{"compound": "tetragonal Ca₂SnGeN₄", "space_group": "I4̄", "method": "DFT-PBEsol", "total magnetic moment [μB/formula unit]": 0.00}
{"compound": "cubic Li₈Al₃Si₅", "space_group": "P4̄3m", "method": "DFT-PBE", "magnetic moment per formula unit [μB]": 0.00}
{"compound": "orthorhombic GdCoAl₅", "space_group": "Cmcm", "method": "r²SCAN+rVV10", "net magnetic moment [μB per formula unit]": 0.00}
{"compound": "L21 Ru₂CrSn", "method": "DFT (r2SCAN)", "magnetic moment [μB/formula unit]": 0.00}
{"compound": "FeNi5O6", "space_group": "C2/m", "method": "DFT-PBEsol", "remark": "not the ground state", "total spin moment [μB/formula unit]": 12.98}
{"compound": "cubic magnesium ferrite", "space_group": "Fd3̄m", "method": "r²SCAN+U", "total magnetic moment [μB per formula unit]": 0.00}
{"compound": "monoclinic Zr₂Al₅Si", "space_group": "C2/m", "method": "DFT (r2SCAN)", "magnetic moment per formula unit [μB]": 0.00}
{"compound": "InTi2O5", "space_group": "C2/m", "method": "revTPSS", "net moment per formula unit [μB]": 0.00}
{"compound": "monoclinic NiPd₂Sn₄", "space_group": "C2/m", "method": "DFT (r2SCAN)", "total spin moment per formula unit [μB]": 0.00}
{"compound": "triclinic Cs₁₆W₇O₂₉", "space_group": "P1", "method": "DFT (r2SCAN)", "net moment [μB/formula unit]": 0.00}
{"compound": "tetragonal NbRh", "space_group": "P4/mmm", "method": "DFT (r2SCAN)", "magnetic moment per formula unit [μB]": 0.00}
{"compound": "BaLu2O4", "space_group": "Pnma", "method": "DFT (r2SCAN)", "magnetic moment per formula unit [μB]": 0.00}